compound; symmetry; theory; remark; result
Al5Mn3; P4/mmm; SCAN+rVV10; other calculations of this phase find no net moment; magnetic moment 6.08 μB/formula unit
rock-salt NbC; Fm-3m; r²SCAN; -; total magnetic moment 0.00 μB per formula unit